Computed values

## CaLa2O4 [Cmcm, #63]
DFT (PBEsol) results
unit cell volume (28 atoms): 454.5 Å³

## Ni2Si [Pnma]
PET-OMat-S (machine-learned potential) results
unit cell volume (12 atoms): 131.4 Å³
volume per atom: 10.95 Å³

## GaIn3P2Sb2 [C2, #5]
PET-OMat-S (machine-learned potential) results
unit cell volume (16 atoms): 470.6 Å³

## AlB2-type B2Zr
r2SCAN meta-GGA results
volume of the conventional unit cell (Z = 1): 30.84 Å³
volume per atom: 10.28 Å³

## MgSSeTe2Zn3 [Pmm2, #25]
DFT (PBEsol) results
cell volume V (8 atoms): 201.9 Å³

## CSScY [P63mc, #186]
r2SCAN meta-GGA results
unit cell volume: 138.1 Å³
number of formula units Z: 2
volume per atom: 17.26 Å³

## Co8NiRh [P4/m, #83]
SevenNet-0 (machine-learned potential) results
conventional cell volume (Z = 1): 112.0 Å³

## YSc2Al3 [P4/mmm]
r2SCAN meta-GGA results
cell volume (Z = 1): 123.2 Å³
volume per atom: 20.53 Å³

## Ca2Ga2S5 [P-3m1]
BEEF-vdW results
volume of the unit cell (9 atoms): 216.5 Å³

## FeLa2O6Pt [C2/m, #12]
r2SCAN meta-GGA results
cell volume (20 atoms): 252.2 Å³

## Ga7BN8 [Cm]
r2SCAN meta-GGA results
conventional cell volume (32 atoms): 338.9 Å³

## zinc-blende GaN
DFT-LDA results
unit cell volume (Z = 4): 88.53 Å³

## AgAuSiTe4Zn [I-4, #82]
HSE06 hybrid DFT results
volume of the conventional unit cell: 477.0 Å³
number of formula units Z: 2
volume per atom: 29.81 Å³

## AlNb [Cmmm, #65]
r2SCAN meta-GGA results
cell volume V: 66.60 Å³
number of atoms in the cell: 4

## β-Cr2N [P-31m]
rMS-RPBEl results
unit-cell volume (Z = 3): 86.20 Å³

## Pb2SbNbO6 [Pmm2]
DFT (PBEsol) results
unit cell volume: 159.8 Å³
number of atoms in the cell: 10

## antiperovskite Sc3AlC [Pm-3m]
DFT (PBE) results
unit cell volume (5 atoms): 91.40 Å³

## SiO2 [I-42d]
r2SCAN meta-GGA results
unit cell volume: 178.9 Å³
number of atoms in the cell: 12
volume per atom: 14.91 Å³

## Cu2S3Sc2Se [C2, #5]
CHGNet 0.3.0 (machine-learned potential) results
conventional cell volume (16 atoms): 345.9 Å³
volume per atom: 21.62 Å³

## hexagonal HgO
rVV10 results
unit-cell volume: 102.4 Å³
number of formula units Z: 3

## rock-salt LaS [Fm-3m]
PW91 results
unit cell volume: 203.5 Å³
number of formula units Z: 4

## Ti2WCu [P4/mmm]
PET-OMat-S (machine-learned potential) results
cell volume V (Z = 1): 61.73 Å³
volume per atom: 15.43 Å³

## N4TaW3 [Amm2, #38]
PET-OMAD-S (machine-learned potential) results
unit cell volume: 164.0 Å³
number of formula units Z: 2
volume per atom: 10.25 Å³

## Ge4HfSc2Se9 [P-1, #2]
r2SCAN+rVV10 results
unit-cell volume: 384.3 Å³
number of atoms in the cell: 16